LDA gives NiAs-type TiS a unit cell volume of 55.68 Å³ and a number of formula units Z of 2.

r²SCAN gives Eu1 S5 Zr4 [P63/mmc] a conventional cell volume (20 atoms) of 378.0 Å³.

r²SCAN gives Al1 O4 Ta1 [I41/a] a unit-cell volume (24 atoms) of 229.9 Å³.

r2SCAN+D3 gives chalcopyrite ZnSnSb2 a cell volume V of 496.0 Å³, a number of atoms in the cell of 16 and a volume per atom of 31.00 Å³.

PBEsol gives Br2 I4 K2 Zr1 [I4/m] a volume of the unit cell (Z = 2) of 687.5 Å³.

r2SCAN+rVV10 gives Sr2SbI [P63/mmc] a unit cell volume of 315.8 Å³ and a number of formula units Z of 2.

WC predicts that rosiaite-type PbSb2O6 has a cell volume (Z = 1) of 133.3 Å³.

r²SCAN predicts that Ge3 Y2 [Immm] has a volume of the unit cell (10 atoms) of 218.1 Å³.

r²SCAN gives MgLaSc2Pt2 [C2/m] a volume of the unit cell (Z = 2) of 264.1 Å³.

r²SCAN gives Tl5PbSi3 [P21/m] a volume of the conventional unit cell of 1943 Å³ and a number of formula units Z of 8.

r²SCAN gives C2 N2 O3 Ti7 [R-3m] a volume of the unit cell (hexagonal axes) of 412.4 Å³, a number of formula units Z of 3 and a volume per atom of 9.820 Å³.

HSE06+D3 gives AgC4N3 [Ima2] a cell volume (32 atoms) of 515.1 Å³.

GFN1-xTB (tight binding) gives Al3 As1 P2 [P63mc] a cell volume V of 257.4 Å³, a number of atoms in the cell of 12 and a volume per atom of 21.45 Å³.

optB88-vdW predicts that VO [P4/nmm] has a cell volume V (Z = 2) of 35.94 Å³ and a volume per atom of 8.985 Å³.

LDA gives Ge4SSe3 [P4/mmm] a unit cell volume of 162.7 Å³, a number of formula units Z of 1 and a volume per atom of 20.34 Å³.

LAK predicts that Ni2 Ti1 Zn1 [Fm-3m] has a unit cell volume of 206.6 Å³ and a number of atoms in the cell of 16.

PET-OMat-S (machine-learned potential) predicts that Ge1 Pt3 Si1 [Cmcm] has a cell volume (Z = 4) of 318.6 Å³.

LDA gives As1 Ga3 In1 P1 Sb2 [Pmm2] a volume of the unit cell of 204.3 Å³ and a number of formula units Z of 1.

rigid-ion Morse (force field) predicts that davemaoite (CaSiO3) [Pm-3m] has a unit-cell volume (5 atoms) of 48.31 Å³ and a volume per atom of 9.662 Å³.

B3LYP gives tetragonal MgH2 a cell volume V of 60.90 Å³ and a number of formula units Z of 2.

r²SCAN gives Zr6Pd16Ga7 [Fm-3m] a cell volume of 1877 Å³ and a number of formula units Z of 4.

r²SCAN predicts that Ca1 Li4 Zn2 [R-3m] has a unit cell volume (hexagonal axes) of 409.9 Å³ and a number of atoms in the cell of 21.

MACE-MPA-0 (machine-learned potential) predicts that Cd1 Mn1 Te2 [Pmn21] (remark: not the ground state) has a unit cell volume of 279.9 Å³ and a number of formula units Z of 2.

r²SCAN gives Ga2 Ir3 Mg1 [P4/mmm] a cell volume V of 84.36 Å³ and a number of formula units Z of 1.